Simulation summary

r2SCAN+SOC gives TiWSi4 [F222] a conventional cell volume of 327.9 Å³ and a number of atoms in the cell of 24. DFT (PBEsol) predicts that CdTi2SnO6 [R3] has a conventional cell volume (hexagonal axes, 30 atoms) of 370.3 Å³. DFT (r2SCAN) predicts that platinum dialuminide [#140] has a conventional cell volume (12 atoms) of 192.7 Å³. Stillinger-Weber (force field) gives ordered ZnS0.5Se0.5 [#8] a conventional cell volume of 343.0 Å³, a number of atoms in the cell of 16 and a volume per atom of 21.44 Å³. SCAN+rVV10 predicts that Pd2PtS5Te [#8] has a conventional cell volume of 342.0 Å³ and a number of atoms in the cell of 18. DFT (r2SCAN) gives C5Ti8 [#166] a conventional cell volume (hexagonal axes, Z = 3) of 483.3 Å³. EAM (force field) gives titanium [#191] a conventional cell volume (3 atoms) of 54.32 Å³ and a volume per atom of 18.11 Å³. MACE-MPA-0 (machine-learned potential) predicts that AsBi2In5SnTe [#1] has a conventional cell volume of 364.9 Å³ and a number of formula units Z of 1. DFT (r2SCAN) gives SeTi2 [#194] a conventional cell volume of 105.2 Å³ and a number of atoms in the cell of 6. DFT (r2SCAN) gives WMoRu3Rh3 [Amm2] a conventional cell volume of 223.7 Å³ and a number of formula units Z of 2. DFT (r2SCAN) gives O7SSrTa [#1] a conventional cell volume (Z = 8) of 1070 Å³. CHGNet 0.3.0+D3(BJ) (machine-learned potential) gives F2I2O6Sn [#4] a conventional cell volume of 325.9 Å³ and a number of formula units Z of 2.